First-principles data

Task: estimate the r2SCAN meta-GGA result for Sc2Fe3Ir in P6_3/mmc, #194.
Answer: reflectance (450 nm) 48 %, reflectance (550 nm) 51 %, reflectance (633 nm) 60 % and reflectance (650 nm) 62 %

Q: What does r2SCAN meta-GGA give for Ca5Ag4Au in P4/mmm, #123?
A: The reflectance (450 nm) is 51 %, the reflectance (550 nm) is 63 %, the reflectance (633 nm) is 68 % and the reflectance (650 nm) is 66 %.

Q: What does r2SCAN meta-GGA give for Sn4As3P in P4/mmm, #123?
A: The reflectance (450 nm) is 74 %, the reflectance (550 nm) is 76 %, the reflectance (633 nm) is 71 % and the reflectance (650 nm) is 69 %.

Task: estimate the r2SCAN meta-GGA result for Ca3AgGa3 in C2/m, #12.
Answer: reflectance (450 nm) 50 %, reflectance (550 nm) 54 %, reflectance (633 nm) 59 % and reflectance (650 nm) 59 %